Calculated properties

r2SCAN meta-GGA run on tetragonal Ta5Pd [P4/mmm, no. 123] finished: density of states within about 0.2 eV of the Fermi level = 0.924 states/eV per atom
DFT (PBEsol) run on rhombohedral CaZrBi2 [R-3m, no. 166], +2.4% axial strain in the [1-100] direction finished: density of states within about 0.2 eV of the Fermi level = 0.276 states/eV per atom, mean Fermi velocity = 5.678 10⁵ m/s, energy relative to the unstrained cell = 2.633 meV/atom, uniaxial stress, positive in tension = 1.202 GPa